Calculated properties

[HSE06 hybrid DFT] cubic Y2O3 (Ia-3), interstitial O: net spin magnetic moment ms at defect charge +2 = 0 μ_B, net spin magnetic moment ms at defect charge +1 = 1 μ_B, net spin magnetic moment ms at defect charge 0 = 0 μ_B, net spin magnetic moment ms at defect charge -2 = 0 μ_B
[HSE06 hybrid DFT] monoclinic IGZO (InGaZnO4) (P2/m), Al_Ga-Si_Ga associate, ordered alloy structure: net spin magnetic moment ms at defect charge +1 = 0 μ_B
[HSE06 hybrid DFT] 4H-silicon carbide, point defect Vac_Si (remark: v_Si can rearrange into a lower defect): net spin magnetic moment ms at defect charge -1 = 3 μ_B, net spin magnetic moment ms at defect charge -2 = 2 μ_B, net spin magnetic moment ms at defect charge -3 = 1 μ_B
[HSE06 hybrid DFT] HZO (HfZrO4) (Pc), La_Hf-Ta_Hf associate, ordered alloy structure (remark: some electrons of La_Hf–Ta_Hf(-5) may be the host's own; La_Hf–Ta_Hf(-5) may not be converged): net spin magnetic moment ms at defect charge -5 = 1 μ_B
[HSE06 hybrid DFT] cubic boron nitride (BN) (F-43m), C_B-C_B associate (remark: some electrons of C_B–C_B(-4) may be the host's own; C_B–C_B(-4) may not be converged): net spin magnetic moment ms at defect charge -4 = 0 μ_B
[HSE06 hybrid DFT] wurtzite aluminum nitride, Be_Al-Y_Al associate (remark: the host may rearrange around Be_Al–Y_Al(+1)): net spin magnetic moment ms at defect charge +1 = 2 μ_B
[HSE06 hybrid DFT] wurtzite gallium nitride (P6_3mc), point defect Li_Ga (remark: another spin is within 0.1 eV): net spin magnetic moment ms at defect charge +1 = 3 μ_B
[HSE06 hybrid DFT] fluorite calcium fluoride, Na_Ca-Y_Ca associate (remark: the host may rearrange around Na_Ca–Y_Ca(-2)): net spin magnetic moment ms at defect charge -2 = 0 μ_B
[HSE06 hybrid DFT] wurtzite zinc oxide (P6_3mc), Ga_Zn-Si_Zn associate: net spin magnetic moment ms at defect charge +3 = 0 μ_B